Simulation summary

Sc$_2$Rh$_5$InGe$_2$ (P4/mbm, No. 127)
functional: DFT-r2SCAN
average partial charge on scandium by Bader partitioning: 1.68 e
average partial charge on rhodium by Bader partitioning: -0.80 e
average partial charge on indium by Bader partitioning: 0.49 e
average partial charge on germanium by Bader partitioning: 0.08 e

ZrNbSi (P4/nmm)
functional: DFT-r2SCAN
average partial charge on zirconium by Bader partitioning: 1.35 e
average partial charge on niobium by Bader partitioning: 0.42 e
average partial charge on silicon by Bader partitioning: -1.77 e

Hf$_3$Co$_2$Rh (Cmmm, No. 65)
functional: DFT-r2SCAN
average partial charge on hafnium by Bader partitioning: 1.45 e
average partial charge on cobalt by Bader partitioning: -1.25 e
average partial charge on rhodium by Bader partitioning: -1.84 e

Li$_4$I$_3$Br (Pmn2$_1$, No. 31)
functional: r²SCAN+rVV10
average partial charge on lithium by Bader partitioning: 0.89 e
average partial charge on iodine by Bader partitioning: -0.89 e
average partial charge on bromine by Bader partitioning: -0.92 e

Pt$_2$Zn$_3$ (Fdd2, No. 43)
functional: DFT-r2SCAN
average partial charge on platinum by Bader partitioning: -0.78 e
average partial charge on zinc by Bader partitioning: 0.52 e

Rh$_4$PtZn$_2$Sn (P4/mmm, No. 123)
functional: DFT-r2SCAN
average partial charge on rhodium by Bader partitioning: -0.36 e
average partial charge on platinum by Bader partitioning: -0.39 e
average partial charge on zinc by Bader partitioning: 0.51 e
average partial charge on tin by Bader partitioning: 0.82 e

La3Zn8Ga3 (C2/m)
functional: DFT-r2SCAN
average partial charge on lanthanum by Bader partitioning: 1.40 e
average partial charge on zinc by Bader partitioning: -0.31 e
average partial charge on gallium by Bader partitioning: -0.58 e

Ag$_3$Sc$_3$TiSe$_8$ (R$\bar{3}$m, No. 166)
functional: DFT-r2SCAN
average partial charge on silver by Bader partitioning: 0.47 e
average partial charge on scandium by Bader partitioning: 1.79 e
average partial charge on titanium by Bader partitioning: 1.79 e
average partial charge on selenium by Bader partitioning: -1.07 e

AgGaGeS$_4$ (P1, No. 1)
functional: DFT-r2SCAN
average partial charge on silver by Bader partitioning: 0.49 e
average partial charge on gallium by Bader partitioning: 1.32 e
average partial charge on germanium by Bader partitioning: 1.42 e
average partial charge on sulfur by Bader partitioning: -0.81 e

La$_5$PtGa$_2$ (Pbam, No. 55)
functional: DFT-r2SCAN
average partial charge on lanthanum by Bader partitioning: 1.13 e
average partial charge on platinum by Bader partitioning: -2.17 e
average partial charge on gallium by Bader partitioning: -1.75 e

Ta6Si5 (Ibam)
functional: DFT-r2SCAN
average partial charge on tantalum by Bader partitioning: 0.86 e
average partial charge on silicon by Bader partitioning: -1.04 e

Y$_2$ScGa$_2$ (C2/m, No. 12)
functional: DFT-r2SCAN
average partial charge on yttrium by Bader partitioning: 1.45 e
average partial charge on scandium by Bader partitioning: 1.28 e
average partial charge on gallium by Bader partitioning: -2.09 e